{"compound": "LiAl(CN2)2", "space_group": "Pbcn, #60", "method": "DFT (r2SCAN)", "lithium electric field gradient (V_zz) [×10²¹ V/m²]": 0.065, "EFG asymmetry parameter η at the Li site": 0.42, "Li NQCC (absolute value) [MHz]": 0.063, "highest ν_NQR(Li) [MHz]": 0.032, "aluminum electric field gradient (V_zz) [×10²¹ V/m²]": 0.26, "EFG asymmetry parameter η at the Al site": 0.78}
{"compound": "Y4Sb3Te", "space_group": "Pm-3m", "method": "r2SCAN+rVV10", "average net Bader charge per Y atom [e]": 1.72, "average net Bader charge per Sb atom [e]": -1.80, "average net Bader charge per Te atom [e]": -1.49}
{"compound": "Pd3CuAl", "space_group": "Cmcm, #63", "method": "DFT (r2SCAN)", "resistivity × MFP, worst axis [×10⁻¹⁶ Ω m²]": 13.6}
{"compound": "TiTaAl", "space_group": "P63/mmc", "method": "PET-MAD-S 1.6 (machine-learned potential)", "min. optical phonon freq. at Γ (imag. as negative) [cm-1]": 120.8}